We ran r2SCAN+SOC on CaBeNbN3 in P21/m and found that its r²SCAN energy gap with spin-orbit interaction is 1.15 eV.